| Crystal | Space group | Functional | Remark | Result |
|---|---|---|---|---|
| Pd6GeSbP | P-6 | r²SCAN | - | net moment per formula unit 0.00 μB |
| K3Ba2NpS6 | C2/m | r²SCAN+rVV10 | - | magnetic moment per formula unit 0.00 μB |
| HgMnSbO4 | P4322 | r²SCAN | another spin order may be lower | magnetic moment 4.6 μB per formula unit |
| orthorhombic CrI2 | - | r²SCAN+U+rVV10 | - | magnetic moment 0.00 μB per formula unit |
| LaCoRuGe2 | I-4m2 | r²SCAN | - | magnetic moment per formula unit 0.00 μB |
| PdCo2 | P-3m1 | PBEsol | - | net magnetic moment 3.74 μB per formula unit |
| Hf2Ni3Si4 | Cmce | PBE | - | magnetic moment per formula unit 0.00 μB |
| zinc-blende ZnTe | - | HSEsol | - | net magnetic moment 0.00 μB/formula unit |
| VCr2CoAs3 | C2/m | r²SCAN+rVV10 | the magnetic order is undecided | magnetic moment 0.00 μB/formula unit |
| Ba2PuRuO6 | Fm-3m | r²SCAN | - | net magnetic moment 2.0 μB/formula unit |
| KFe(SO4)2 | C2/m | r²SCAN+U | - | net magnetic moment 0.00 μB per formula unit |
| Sr3Nb2O8 | R-3m | r²SCANh | - | magnetic moment 0.00 μB per formula unit |